InAl3(BO3)4 [R32] (at 600 K) was studied in DFT-r2SCAN, where its median free path (heat carriers) equals 9.9 nm, its median speed (heat carriers) equals 4.1 km/s and its median lifetime (heat carriers) equals 2.4 ps.
Within r2SCAN+rVV10, TlYTe₂ [R3̄m] (at 300 K) is found to have a median free path (heat carriers) of 15 nm, a median speed (heat carriers) of 1.6 km/s and a median lifetime (heat carriers) of 9.1 ps.
Within r2SCAN+rVV10, GeP₂S₆ [R3] (at 600 K) is found to have a median free path (heat carriers) of 37 nm, a median speed (heat carriers) of 3.3 km/s and a median lifetime (heat carriers) of 9.8 ps.
K₃AuSn₄ [Pmmn] (at 300 K) was studied in DFT-r2SCAN, where its median free path (heat carriers) equals 15 nm, its median speed (heat carriers) equals 1.5 km/s and its median lifetime (heat carriers) equals 9.7 ps.
MgS [R3m] (at 300 K) was studied in DFT-r2SCAN, where its median free path (heat carriers) equals 69 nm, its median speed (heat carriers) equals 3.2 km/s and its median lifetime (heat carriers) equals 19 ps.
Within r2SCAN+U, TbCrO₃ [Pnma] (at 300 K) is found to have a median free path (heat carriers) of 93 nm, a median speed (heat carriers) of 3.2 km/s and a median lifetime (heat carriers) of 27 ps.
Mg3Hf2ZrN6 [C2/m] (at 600 K) was studied in DFT-r2SCAN, where its median free path (heat carriers) equals 30 nm, its median speed (heat carriers) equals 4.0 km/s and its median lifetime (heat carriers) equals 6.8 ps.
NiCoGeO4 [Imma] (at 300 K) was studied in r2SCAN+U, where its median free path (heat carriers) equals 140 nm, its median speed (heat carriers) equals 3.7 km/s and its median lifetime (heat carriers) equals 30 ps.